Computed values

Compound  Symmetry  Case  Functional  Lattice thermal conductivity along the a axis [W m⁻¹ K⁻¹]  Lattice thermal conductivity along [010] [W m⁻¹ K⁻¹]  Lattice thermal conductivity along [001] [W m⁻¹ K⁻¹]
calcium iron nitride Ca₂FeN₂  No. 12  at a temperature of 600 K  r2SCAN meta-GGA  4.7  4.8  3.8